DFT results

DFT-PBEsol predicts that TaNbWCu<sub>3</sub> [Pm] has a K<sub>0</sub> of 208 GPa.
r2SCAN+rVV10 gives a film of PtIn<sub>2</sub>(111) [Fm-3m] on K<sub>2</sub>SnCl<sub>6</sub>(111) [Fm-3m] a d<sub>min</sub> (film–substrate) of 2.55 Å and an interfacial dipole of -0.266 eV.